Simulation summary

Within HSE06+SOC, orthorhombic strontium copper oxide (Sr$_{2}$Cu$_{2}$O$_{5}$) in Pbam, no. 55 is found to have a hole effective mass along the heaviest direction of 1.9 m_e, a m*$_{DOS}$,h of 1.8 m_e and an effective valence band density of states (300 K) of 5.8e+19 cm^-3.